First-principles data

With r2SCAN, we obtain for the Na<sub>2</sub>Pd<sub>3</sub>O<sub>4</sub> (011) surface (space group Immm) (Pd-terminated, with O beneath) a vertical relaxation of surface palladium (negative towards the centre of the slab) of -0.19 Å.
With r2SCAN, we obtain for the potassium orthogermanate (101) surface (space group P-1) (K-terminated, with K and 2 O beneath) a vertical relaxation of surface potassium (negative towards the centre of the slab) of -0.41 Å.
Calculations on the (110) surface of Sb2O5 (space group C2/c) (ending in O over SbO) with r2SCAN yield a vertical relaxation of surface oxygen (negative towards the centre of the slab) of 0.08 Å.
Calculations on the (01-12) surface of Cr2O3 (space group R-3c) (ending in O over Cr) with r²SCAN+U yield a vertical relaxation of surface oxygen (negative towards the centre of the slab) of -0.05 Å.
With r²SCAN+U+rVV10, we obtain for the MnSeO<sub>4</sub>·5H<sub>2</sub>O (01-1) surface (space group P-1) (terminated by H (out of OH<sub>2</sub>), with H, O, OH (out of O<sub>2</sub>H), H, O (out of O<sub>2</sub>H), O, SeH<sub>2</sub>, OH (out of OH<sub>2</sub>) and H beneath) a vertical relaxation of surface hydrogen (negative towards the centre of the slab) of 0.08 Å.
With r2SCAN, we obtain for the Ruddlesden-Popper Sr<sub>3</sub>Fe<sub>2</sub>O<sub>7</sub> (001) surface (O-terminated, with Sr beneath) a vertical relaxation of surface oxygen (negative towards the centre of the slab) of -0.03 Å.
Calculations on the (111) surface of Ru2MnSn (space group Fm-3m) (ending in half a plane of Mn over Ru) with r2SCAN yield a vertical relaxation of surface manganese (negative towards the centre of the slab) of -0.19 Å.
Calculations on the TiMnAl<sub>2</sub> (100) surface (space group P4/mmm) (terminated by a half-occupied layer of Al, with TiMn beneath) with r2SCAN yield a vertical relaxation of surface aluminum (negative towards the centre of the slab) of -0.10 Å.
Calculations on the (105) surface of Ba3In2O5F2 (space group I4/mmm) (ending in half a plane of BaIn2O2 over Ba) with r2SCAN yield a vertical relaxation of surface indium (negative towards the centre of the slab) of -0.12 Å, a vertical relaxation of surface barium (negative towards the centre of the slab) of -0.46 Å and a vertical relaxation of surface oxygen (negative towards the centre of the slab) of 0.22 Å.
With r2SCAN, we obtain for the (001) surface of Na<sub>2</sub>NbO<sub>2</sub>(AsO<sub>4</sub>) (space group C2/c) (terminated by a half-occupied layer of O, with O, NaOAs, Nb, 2 O, O, 2 Na, O, 2 O, Nb, NaOAs, O, 2 O and O beneath) a vertical relaxation of surface oxygen (negative towards the centre of the slab) of -0.15 Å.
Calculations on the scandium sulfate (01-12) surface (space group R-3c) (O-terminated, with SO<sub>2</sub> beneath) with r2SCAN yield a vertical relaxation of surface oxygen (negative towards the centre of the slab) of -0.03 Å.
Calculations on the MgZnS<sub>2</sub> (010) surface (space group Pna2<sub>1</sub>) (MgZnS<sub>2</sub>-terminated, with MgZnS<sub>2</sub>, pattern: 2 of 2 that end so beneath) with r2SCAN yield a vertical relaxation of surface sulfur (negative towards the centre of the slab) of 0.10 Å, a vertical relaxation of surface zinc (negative towards the centre of the slab) of -0.44 Å and a vertical relaxation of surface magnesium (negative towards the centre of the slab) of -0.34 Å.
Calculations on the SrCeI<sub>4</sub> (110) surface (space group C2/c) (SrI-terminated, with I beneath) with r2SCAN yield a vertical relaxation of surface iodine (negative towards the centre of the slab) of 0.06 Å and a vertical relaxation of surface strontium (negative towards the centre of the slab) of -0.61 Å.
Calculations on the tin monoxide (010) surface (space group Pca2<sub>1</sub>) (Sn-terminated, with O beneath) with r²SCAN+rVV10 yield a vertical relaxation of surface tin (negative towards the centre of the slab) of 0.02 Å.